vdW-DF3-opt1 gives HfTiGe2O8 (I-4) a unit cell volume of 237.7 Å³ and a number of atoms in the cell of 24.
SevenNet-l3i5+D3(BJ) (machine-learned potential) predicts that HfP2O6F2 (P-3m1) has a unit cell volume of 154.8 Å³ and a number of formula units Z of 1.
PBEsol gives Ta2Nb2VN5 (P-6m2) a unit cell volume (Z = 1) of 102.3 Å³.
r2SCAN+rVV10 predicts that Y2Rh3Si (P63/mmc) has a unit cell volume (Z = 2) of 204.4 Å³.